Simulation summary

| Compound | Symmetry | Method | Frequency of the highest optical mode at Γ calculated with the HSE06 hybrid functional, neglecting LO–TO splitting [cm^-1] | IR intensity of the strongest mode (HSE06) [km/mol per formula unit] | Volume-normalised total infrared band strength at the HSE06 level [km/mol per Å³] | Fraction of the total IR intensity in the strongest line (HSE06) [%] | Strongest IR-active phonon frequency from the HSE06 hybrid functional [cm^-1] |
|---|---|---|---|---|---|---|---|
| orthorhombic CaZr<sub>2</sub>O<sub>2</sub>N<sub>2</sub> | Cmc2<sub>1</sub> | hybrid DFT (HSE06) | 702 | 3628 | 125.26 | 32 | 263 |